compound; symmetry; case; functional; largest shift of a host atom [Å]
IrO2; P42/mnm; neutral O interstitial, 24-atom cell; PBEsol; 0.601
ordered Cd0.5Zn0.5In2O4; F-43m; point defect O_{i}⁰, 28-atom host supercell; PBEsol; 0.719